Simulation summary

We ran PET-MAD-S 1.6 (machine-learned potential) on orthorhombic Ge4 Hf1 Si4 Ti2 V1 [C222, orthorhombic] and found that its volume of the unit cell (24 atoms) is 359.3 Å³. We ran PBEsol on Li4BiH4 [I4/m] and found that its unit-cell volume is 195.3 Å³ and its number of formula units Z is 2. We ran r²SCAN on trigonal K11 N36 Zr24 [P-31m, trigonal] and found that its volume of the unit cell is 1027 Å³, its number of atoms in the cell is 71 and its volume per atom is 14.47 Å³. When cubic silver(I) oxide [Pn-3m, cubic] is calculated with r²SCAN, the volume of the unit cell (6 atoms) is 107.4 Å³ and the volume per atom is 17.91 Å³. When La2CF [I41/amd] is calculated with r²SCAN, the unit cell volume is 314.1 Å³, the number of atoms in the cell is 16 and the volume per atom is 19.63 Å³. We ran r²SCAN on monoclinic Cd1 Hg1 Mg2 Se4 [Cm, monoclinic] and found that its unit cell volume is 442.7 Å³, its number of formula units Z is 2 and its volume per atom is 27.67 Å³. We ran r²SCAN on rhombohedral Ag1 S2 Sc1 [R3m, rhombohedral] and found that its volume of the conventional unit cell (hexagonal axes) is 250.3 Å³, its number of formula units Z is 3 and its volume per atom is 20.85 Å³. When BaSr2O3 [Immm] is calculated with r²SCAN, the cell volume V is 222.5 Å³ and the number of formula units Z is 2. When hexagonal gallium(II) sulfide is calculated with PET-OMAD-S+D3(BJ) (machine-learned potential), the cell volume (8 atoms) is 161.9 Å³. When Ga5P2As2Sb [R3m] is calculated with GFN1-xTB (tight binding), the volume of the unit cell (hexagonal axes) is 729.4 Å³ and the number of formula units Z is 3. When tetragonal ordered Sr0.25Ca0.75Se [P4/mmm, tetragonal] is calculated with r²SCAN+rVV10, the conventional cell volume is 216.0 Å³, the number of atoms in the cell is 8 and the volume per atom is 27.00 Å³. When orthorhombic Al1 Rh1 Ru1 [Cmcm, orthorhombic] is calculated with HSE06, the cell volume (Z = 4) is 164.3 Å³.